Compound & Symmetry & Method & Result \\
\hline
CaTaNi$_{10}$ & Pmmm & r2SCAN meta-GGA & ρλ along the worst axis 18.4 ×10⁻¹⁶ Ω m²; spin polarization P of the electric current 5 % \\
ordered Hf$_{0.25}$Zr$_{0.75}$Al$_2$ & P3m1 & r2SCAN meta-GGA & ρλ along the worst axis 42.3 ×10⁻¹⁶ Ω m² \\
Sc2Ta3Ge4 & P21/c & r2SCAN meta-GGA & ρλ along the worst axis 31.3 ×10⁻¹⁶ Ω m² \\
CaPd$_2$Cu$_3$ & P6/mmm & r2SCAN meta-GGA & ρλ along the worst axis 13.8 ×10⁻¹⁶ Ω m² \\
Sr$_2$Ag$_5$Ga$_3$ & P-4m2 & r2SCAN meta-GGA & ρλ along the worst axis 37.0 ×10⁻¹⁶ Ω m² \\
Zr3Bi & P4/mmm & r2SCAN meta-GGA & ρλ along the worst axis 13.7 ×10⁻¹⁶ Ω m² \\
Ca2Pt4Sn3Bi & P-4m2 & r2SCAN meta-GGA & ρλ along the worst axis 51.5 ×10⁻¹⁶ Ω m² \\
CuAu14Si & Amm2 & r2SCAN meta-GGA & ρλ along the worst axis 16.9 ×10⁻¹⁶ Ω m² \\
Ni$_2$Pt$_3$Cu$_4$ & C2/m & r2SCAN meta-GGA & ρλ along the worst axis 14.7 ×10⁻¹⁶ Ω m²; spin polarization P of the electric current 33 % \\
Ca$_3$IrIn$_3$Sn$_2$ & P-62m & r2SCAN meta-GGA & ρλ along the worst axis 20.0 ×10⁻¹⁶ Ω m² \\
ScPtGaGe & Cmc2$_1$ & r2SCAN meta-GGA & ρλ along the worst axis 24.0 ×10⁻¹⁶ Ω m² \\
Ti$_4$In & Immm & r2SCAN meta-GGA & ρλ along the worst axis 55.8 ×10⁻¹⁶ Ω m² \\
Pd$_5$ZnP & P4/mmm & r2SCAN meta-GGA & ρλ along the worst axis 18.0 ×10⁻¹⁶ Ω m² \\
LaCu$_2$Si & R-3m & r2SCAN meta-GGA & ρλ along the worst axis 20.6 ×10⁻¹⁶ Ω m² \\
LaGa3 & P63/mmc & r2SCAN meta-GGA & ρλ along the worst axis 37.2 ×10⁻¹⁶ Ω m² \\
Ta$_2$Mo$_4$Ga$_3$C$_3$ & C2/c & r2SCAN meta-GGA & ρλ along the worst axis 36.0 ×10⁻¹⁶ Ω m² \\
PaOTe & P4/nmm & r2SCAN+rVV10 & ρλ along the worst axis 112 ×10⁻¹⁶ Ω m²; spin polarization P of the electric current 68 % \\
CoTeSe$_2$ & C2/m & r2SCAN meta-GGA & ρλ along the worst axis 42.3 ×10⁻¹⁶ Ω m² \\
La$_{12}$Zn$_5$In & Immm & r2SCAN meta-GGA & ρλ along the worst axis 43.2 ×10⁻¹⁶ Ω m² \\
Sc$_3$Mg$_6$Ag & P2$_1$/m & r2SCAN meta-GGA & ρλ along the worst axis 29.2 ×10⁻¹⁶ Ω m²; spin polarization P of the electric current 1 % \\
BaPt$_2$In & P6$_3$/mmc & r2SCAN meta-GGA & ρλ along the worst axis 68.8 ×10⁻¹⁶ Ω m² \\
TiV$_2$PdN & P4/mmm & r2SCAN meta-GGA & ρλ along the worst axis 35.4 ×10⁻¹⁶ Ω m² \\
BaCuSb & P-6m2 & r2SCAN+rVV10 & ρλ along the worst axis 926 ×10⁻¹⁶ Ω m² \\
La$_2$Rh$_5$Ga$_4$ & Fmmm & r2SCAN meta-GGA & ρλ along the worst axis 48.5 ×10⁻¹⁶ Ω m² \\